DFT results

| crystal | space group | method | result |
|---|---|---|---|
| Ta2NiRh | I4/mmm | r²SCAN | reflectance (450 nm) 55 %; reflectance (550 nm) 65 %; reflectance (633 nm) 64 %; reflectance (650 nm) 64 % |
| O8 Sr4 Ta1 V1 | #65 | r2SCAN+U | energy of formation -3.20 eV/atom |
| Cr1 Cu3 Te4 | #215 | MGGAC | net moment 0.15 μB/atom |
| As1 Bi2 Rb3 | #15 | r2SCAN+rVV10 | states at the Fermi level 0.37 per eV per atom |
| Cl8 Ga2 Hf1 Pb1 | #10 | r2SCAN+rVV10 | field gradient Vzz (Pb) 15.8 ×10²¹ V/m²; field gradient's asymmetry (Pb) 0.82; field gradient Vzz (Ga) 4.45 ×10²¹ V/m²; field gradient's asymmetry (Ga) 0.43; quadrupole coupling size (Ga) 18.4 MHz; highest NQR line (Ga) 9.47 MHz |
| BaGe4O9 | P321 | r²SCAN | elastic constant (C11) 156 GPa; elastic constant (C12) 68.8 GPa; elastic constant (C13) 65.1 GPa; elastic constant (C33) 183 GPa; elastic constant (C44) 52.2 GPa; elastic constant (C14) 3.8 GPa |
| B2 Dy1 Ir3 | #191 | r²SCAN | plasma frequency 4.28 eV; rms Fermi velocity 5.82 ×10⁵ m/s; resistivity times mean free path 16.7 ×10⁻¹⁶ Ω m²; lowest plasma frequency 3.33 eV; highest plasma frequency 5.73 eV; resistivity times mean free path along best axis 9.88 ×10⁻¹⁶ Ω m² |
| V2SnC MAX phase | - | r²SCAN | shear modulus 81.6 GPa; Young's modulus 204 GPa; Poisson ratio 0.25; density 7.14 g/cm³; hydrostatic bulk modulus 138 GPa; universal anisotropy index 0.02 |